DFT results

## Bi2 Rh3 Sn1 (space group Cmcm, #63)
r2SCAN results
formation energy relative to the convex hull: 8 meV per atom
cohesive energy (E_coh): 4.32 eV/atom
density of states at the Fermi energy: 0.48 per eV per atom
bare Sommerfeld coefficient: 6.78 mJ/(mol K²)
volumetric mass density: 11.51 g/cm³
formation energy per atom including spin-orbit coupling: -0.236 eV/atom

## S2 Se2 Sn1 Ti1 (space group P3̄m1, #164)
PBEsol+DMFT results
electronic specific-heat coefficient γ: 1.344 mJ/(mol K²)

## CsPF6 (space group F-43m)
a learned potential, harmonic, on a structure that the potential relaxed and DFT didn't results
MLIP ratio of the top to the bottom of the first phonon gap (1 if gapless): 3.2
EZP (ML potential): 70.9 meV per atom
vibrational entropy at 298 K by a learned potential: 219.2 J/(mol K)

## Ge1 Si4 (space group C2/m, #12)
PBEsol results
minimum optical phonon frequency ω_min at the Γ point (imaginary modes negative): 92.10 cm-1
average linear CTE at room temperature: 2.461 ppm/K
heat-capacity-weighted average of the mode Grüneisen parameters at room temperature: 0.394
Cp at room temperature: 103.00 J/(mol K)
entropy at 298.15 K: 111.55 J/(mol K)